DFT results

Pb5S2SeTe2 (I4mm, tetragonal) was studied in LAK, where its volume of the conventional unit cell equals 670.8 Å³ and its number of formula units Z equals 2. Within rev-vdW-DF2, CaPbBr4 (P2_1/c, monoclinic) is found to have a unit-cell volume of 413.6 Å³ and a number of atoms in the cell of 12. RbFeSe2O8 (P321, trigonal) was studied in PBE+U, where its unit-cell volume (Z = 1) equals 210.2 Å³ and its volume per atom equals 17.52 Å³. Within SG4, Zn2SnSe2S2 (C2, monoclinic) is found to have a cell volume V of 325.9 Å³, a number of atoms in the cell of 14 and a volume per atom of 23.28 Å³. Ga2Al3BSb2As4 (Cm, monoclinic) was studied in DFT (r2SCAN), where its cell volume (24 atoms) equals 558.2 Å³ and its volume per atom equals 23.26 Å³. Within vdW-DF2, rutile manganese difluoride (P4_2/mnm, tetragonal) is found to have a unit cell volume (6 atoms) of 83.22 Å³. NbAu2 (P6/mmm, hexagonal) was studied in DFT (r2SCAN), where its cell volume equals 51.71 Å³ and its number of atoms in the cell equals 3. Within r2SCAN+rVV10, K3N (P4/mmm) is found to have a cell volume V (Z = 1) of 174.2 Å³. LaAu2 (P6/mmm, hexagonal) was studied in DFT (r2SCAN), where its unit cell volume (3 atoms) equals 72.92 Å³ and its volume per atom equals 24.31 Å³. TiHf2NbC4 (Pmm2, orthorhombic) was studied in MACE-MPA-0 (machine-learned potential), where its unit-cell volume equals 93.82 Å³, its number of formula units Z equals 1 and its volume per atom equals 11.73 Å³. Within DFT-PBEsol, Fe2Pt2PdNi2 (C2/m) is found to have a cell volume of 178.6 Å³ and a number of atoms in the cell of 14. Within CHGNet 0.3.0 (machine-learned potential), AlB2-type ScB2 (P6/mmm) is found to have a unit-cell volume of 30.39 Å³ and a number of formula units Z of 1.